When Bi in Si(001) at −2% strain under Sb at Δμ = −0.29 eV is calculated with LDA, the γ_surf is 0.775 J/m^2, the clearing threshold in Δμ is -0.862 eV and the absolute chemical potential offset from the nearest phase boundary is 0.57 eV.